Q: What does optB88-vdW give for CrNi3S4 [P-43m]?
A: The conventional cell volume (8 atoms) is 140.1 Å³ and the volume per atom is 17.52 Å³.

Q: What does r2SCAN+rVV10 give for NiCoMoS4 [P4_122]?
A: The conventional cell volume (Z = 4) is 431.5 Å³.

Q: What does r2SCAN give for FeAl2O4 [Fd-3m]?
A: The conventional cell volume (Z = 8) is 538.2 Å³.

Q: What does PBEsol give for TaW2 [Fmmm]?
A: The conventional cell volume (12 atoms) is 194.8 Å³.

Task: estimate the r2SCAN result for Ba4Zn6TlInSn8 [I-42m].
Answer: conventional cell volume (Z = 2) 1084 Å³ and volume per atom 27.10 Å³

Q: What does mBEEF give for Zr2TiMnAl3 [P6mm] (remark: doubtful)?
A: The conventional cell volume (Z = 1) is 122.8 Å³.

Task: estimate the HSEsol+SOC result for BaRuNiAs2 [I-4m2].
Answer: conventional cell volume (Z = 2) 196.2 Å³

Task: estimate the LDA result for Zn2PCl2 [C2/m].
Answer: conventional cell volume (20 atoms) 391.0 Å³ and volume per atom 19.55 Å³

Q: What does r2SCAN+rVV10 give for GdSCl [P2_1/c]?
A: The conventional cell volume is 300.2 Å³ and the number of atoms in the cell is 12.

Q: What does r2SCAN give for YCoSi3 [I4mm]?
A: The conventional cell volume is 154.7 Å³ and the number of formula units Z is 2.

Q: What does r2SCAN give for DyPaO4 [P4/mmm]?
A: The conventional cell volume (Z = 1) is 77.04 Å³ and the volume per atom is 12.84 Å³.

Q: What does MACE-MPA-0 (machine-learned potential) give for Al4C2SO [Pm]?
A: The conventional cell volume is 117.1 Å³ and the number of formula units Z is 1.

Task: estimate the PET-OMat-S (machine-learned potential) result for Sc7Fe2Te2 [Imm2].
Answer: conventional cell volume (22 atoms) 471.8 Å³

Task: estimate the r2SCAN-L result for Y4GaPS2 [P2/m].
Answer: conventional cell volume (Z = 1) 181.0 Å³

Q: What does r2SCAN give for Sc4Zr3NbN8 [I4/mmm]?
A: The conventional cell volume (Z = 2) is 367.4 Å³.

Task: estimate the HSE06 result for Pd2Ni4Zn5Cd [I4/mmm].
Answer: conventional cell volume 315.3 Å³ and number of formula units Z 2

Q: What does SevenNet-l3i5 (machine-learned potential) give for Cd2HgTe3 [I4/mmm]?
A: The conventional cell volume (12 atoms) is 349.5 Å³.

Q: What does HSE06 give for Ti2As [P-62m]?
A: The conventional cell volume (Z = 3) is 141.5 Å³.

Task: estimate the r2SCAN+rVV10 result for HfSbPS6 [P-1].
Answer: conventional cell volume 429.3 Å³, number of formula units Z 2 and volume per atom 23.85 Å³

Q: What does rev-vdW-DF2 give for molybdenum(VI) oxide [Cmcm]?
A: The conventional cell volume (16 atoms) is 203.6 Å³.

Task: estimate the LDA result for orthorhombic MgGeN2 [Pna21].
Answer: conventional cell volume 183.7 Å³ and number of formula units Z 4

Q: What does PBE+D3(BJ) give for SrPbPI [Pmm2]?
A: The conventional cell volume is 172.7 Å³, the number of formula units Z is 1 and the volume per atom is 43.17 Å³.

Task: estimate the PET-OMat-S (machine-learned potential) result for RuIr2Si6 [I4/mmm].
Answer: conventional cell volume (18 atoms) 280.7 Å³

Q: What does r2SCAN give for In2BAl2P5 [I-4m2]?
A: The conventional cell volume is 410.0 Å³, the number of atoms in the cell is 20 and the volume per atom is 20.50 Å³.